DFT results

RbScGeBr6 (P312, no. 149); r2SCAN+rVV10; electron mass (in the ab plane): 36 m_e; electron mass (along c): 43 m_e
Sr2Ru3O10 (P-1, no. 2); DFT (r2SCAN); electron mass (at 39° from the normal to the bc plane): 2.1 m_e; electron mass (at 23° from the normal to the ac plane): 9.0 m_e; electron mass (at 45° from a): 17 m_e
KSc(SeO3)2 (Pnma, no. 62); DFT (r2SCAN); electron mass (along b): 2.4 m_e; electron mass (along c): 4.8 m_e; electron mass (along a): 8.2 m_e
NpI2Cl3 (Imm2, no. 44); r2SCAN+rVV10; electron mass (along c): 5.8 m_e; electron mass (along b): 13 m_e; electron mass (along a): 27 m_e
SrCuSbOSe2 (P2_1/m, no. 11); DFT (r2SCAN); electron mass (along b): 0.16 m_e; electron mass (along a): 1.6 m_e; electron mass (normal to the ab plane): 11 m_e
BaCa2V2O8 (R-3m, no. 166); DFT (r2SCAN); electron mass (in the ab plane): 3.0 m_e; electron mass (along c): 2.9 m_e
Pb2Ti3O8 (C2/m, no. 12); r2SCAN+rVV10; electron mass (along b): 1.1 m_e; electron mass (at 27° from a): 1.7 m_e; electron mass (at 27° from the normal to the ab plane): 4.2 m_e
C8H7N9O8 (P-1, no. 2); r2SCAN+rVV10; electron mass (at 6° from a): 7.2 m_e; electron mass (at 20° from the normal to the ac plane): 15 m_e; electron mass (at 16° from [01−1]): 29 m_e